First-principles data

r²SCAN+rVV10 gives C2H6N4O4PRb (Fdd2) (at 300 K) a cubic forces at classical thermal displacements percent of harmonic of 14.

r2SCAN gives cubic Hf₃GeO₈ (P4̄3m) (at 600 K) a cubic forces at classical thermal displacements percent of harmonic of 16, a four phonon percent of heat carrying phonons scattering of 10 and a tunnelling percent of conductivity of 16.

r²SCAN+U gives rhombohedral NiGaF₆ (R3̄) (at 300 K) a cubic forces at classical thermal displacements percent of harmonic of 18, a four phonon percent of heat carrying phonons scattering of 7 and a tunnelling percent of conductivity of 4.

r2SCAN gives tetragonal aluminium nitride (AlN) (P4₂/mnm) (at 300 K) a cubic forces at classical thermal displacements percent of harmonic of 13, a four phonon percent of heat carrying phonons scattering of 2 and a tunnelling percent of conductivity of 0.00.

r²SCAN+rVV10 gives orthorhombic Ba₂InGaS₅ (Cmc2₁) (at 300 K) a cubic forces at classical thermal displacements percent of harmonic of 20, a four phonon percent of heat carrying phonons scattering of 21 and a tunnelling percent of conductivity of 24.

r2SCAN predicts that tetragonal Zn₂GeSe₄ (I4̄2m) (at 300 K) has a cubic forces at classical thermal displacements percent of harmonic of 19, a four phonon percent of heat carrying phonons scattering of 9 and a tunnelling percent of conductivity of 1.

r2SCAN gives rhombohedral ScIn(BO₃)₂ (R3̄) (at 600 K) a cubic forces at classical thermal displacements percent of harmonic of 19, a four phonon percent of heat carrying phonons scattering of 8 and a tunnelling percent of conductivity of 7.

r2SCAN gives half-Heusler HfRhBi (at 600 K) a cubic forces at classical thermal displacements percent of harmonic of 19, a four phonon percent of heat carrying phonons scattering of 7 and a tunnelling percent of conductivity of 1.

r2SCAN predicts that rhombohedral BaZr₄(PO₄)₆ (R3̄) (at 300 K) has a cubic forces at classical thermal displacements percent of harmonic of 13.

r²SCAN+rVV10 gives rhombohedral NaGdSe₂ (R3̄m) (at 300 K) a cubic forces at classical thermal displacements percent of harmonic of 20, a four phonon percent of heat carrying phonons scattering of 12 and a tunnelling percent of conductivity of 3.

r2SCAN predicts that trigonal ZnTiTeO₆ (P3̄1c) (at 600 K) has a cubic forces at classical thermal displacements percent of harmonic of 19, a four phonon percent of heat carrying phonons scattering of 25 and a tunnelling percent of conductivity of 33.

r2SCAN predicts that tetragonal Cu₂MnSiS₄ (I4̄2m) (at 300 K) has a cubic forces at classical thermal displacements percent of harmonic of 20, a four phonon percent of heat carrying phonons scattering of 14 and a tunnelling percent of conductivity of 2.

r2SCAN gives tetragonal TiPt₈ (I4/mmm) (at 600 K) a cubic forces at classical thermal displacements percent of harmonic of 22 and a four phonon percent of heat carrying phonons scattering of 11.

r2SCAN predicts that MgAl2S4 (Pnma) (at 600 K) has a cubic forces at classical thermal displacements percent of harmonic of 23, a four phonon percent of heat carrying phonons scattering of 9 and a tunnelling percent of conductivity of 20.

r2SCAN predicts that Dy3ReO7 (C2221) (at 600 K) has a cubic forces at classical thermal displacements percent of harmonic of 21, a four phonon percent of heat carrying phonons scattering of 20 and a tunnelling percent of conductivity of 39.

r2SCAN predicts that cubic CuMnCr₄Se₈ (F4̄3m) (at 600 K) has a cubic forces at classical thermal displacements percent of harmonic of 26, a four phonon percent of heat carrying phonons scattering of 12 and a tunnelling percent of conductivity of 5.

r²SCAN+U predicts that manganese aluminum oxide spinel (at 600 K) has a cubic forces at classical thermal displacements percent of harmonic of 18, a four phonon percent of heat carrying phonons scattering of 6 and a tunnelling percent of conductivity of 11.

r2SCAN predicts that zircon lutetium vanadate (at 600 K) has a cubic forces at classical thermal displacements percent of harmonic of 19, a four phonon percent of heat carrying phonons scattering of 13 and a tunnelling percent of conductivity of 14.

r²SCAN+rVV10 predicts that rhombohedral RbLaSeS (R3m) (at 300 K) has a cubic forces at classical thermal displacements percent of harmonic of 21, a four phonon percent of heat carrying phonons scattering of 10 and a tunnelling percent of conductivity of 2.

r²SCAN+rVV10 gives rhombohedral ordered In₀.₅Al₀.₅As (R3m) (at 600 K) a cubic forces at classical thermal displacements percent of harmonic of 24, a four phonon percent of heat carrying phonons scattering of 23 and a tunnelling percent of conductivity of 1.

r²SCAN+U+rVV10 predicts that monoclinic titanium(III) chloride (TiCl₃) (C2/c) (at 600 K) has a cubic forces at classical thermal displacements percent of harmonic of 28, a four phonon percent of heat carrying phonons scattering of 23 and a tunnelling percent of conductivity of 18.

r²SCAN+U gives tetragonal manganese(IV) oxide (MnO₂) (I4/m) (at 300 K) a cubic forces at classical thermal displacements percent of harmonic of 13, a four phonon percent of heat carrying phonons scattering of 2 and a tunnelling percent of conductivity of 0.00.

r2SCAN gives Ti4Ge3Si (P21/m) (at 300 K) a cubic forces at classical thermal displacements percent of harmonic of 14, a four phonon percent of heat carrying phonons scattering of 3 and a tunnelling percent of conductivity of 3.

r2SCAN gives monoclinic C2S (Ca₂SiO₄) (P2₁/c) (at 600 K) a cubic forces at classical thermal displacements percent of harmonic of 21, a four phonon percent of heat carrying phonons scattering of 13 and a tunnelling percent of conductivity of 31.

r²SCAN+rVV10 gives tetragonal Sr₂Ca₂As₂O (I4/mmm) (at 600 K) a cubic forces at classical thermal displacements percent of harmonic of 21, a four phonon percent of heat carrying phonons scattering of 18 and a tunnelling percent of conductivity of 9.

r2SCAN gives monoclinic SrSnGeO₅ (C2/c) (at 600 K) a cubic forces at classical thermal displacements percent of harmonic of 22, a four phonon percent of heat carrying phonons scattering of 18 and a tunnelling percent of conductivity of 26.

r2SCAN predicts that kullerudite (nickel diselenide) (at 300 K) has a cubic forces at classical thermal displacements percent of harmonic of 18, a four phonon percent of heat carrying phonons scattering of 10 and a tunnelling percent of conductivity of 1.

r2SCAN predicts that orthorhombic In₂IrO₆ (Pnnm) (at 300 K) has a cubic forces at classical thermal displacements percent of harmonic of 15, a four phonon percent of heat carrying phonons scattering of 6 and a tunnelling percent of conductivity of 4.

r2SCAN predicts that Ag6SiO4(SO4) (I41/amd) (at 300 K) has a cubic forces at classical thermal displacements percent of harmonic of 16 and a tunnelling percent of conductivity of 30.

r2SCAN gives perovskite LaErO₃ (at 300 K) a cubic forces at classical thermal displacements percent of harmonic of 15, a four phonon percent of heat carrying phonons scattering of 23 and a tunnelling percent of conductivity of 22.

r²SCAN+rVV10 gives rhombohedral AlSiS (R3̄m) (at 300 K) a cubic forces at classical thermal displacements percent of harmonic of 16, a four phonon percent of heat carrying phonons scattering of 7 and a tunnelling percent of conductivity of 0.00.

r²SCAN+rVV10 gives monoclinic ZnSnSbAs (Cc) (at 600 K) a cubic forces at classical thermal displacements percent of harmonic of 26, a four phonon percent of heat carrying phonons scattering of 18 and a tunnelling percent of conductivity of 3.